DFT results

Task: estimate the HSE06 with spin-orbit coupling where it matters, at 300 K result for ScGa3N4 (space group Cm, monoclinic).
Answer: density-of-states mass of the electrons in HSE06 0.23 mₑ

Q: What does HSE06 with spin-orbit coupling where it matters, at 300 K give for BaSnS3 (space group P21/c, monoclinic)?
A: The density-of-states mass of the electrons in HSE06 is 1.69 mₑ.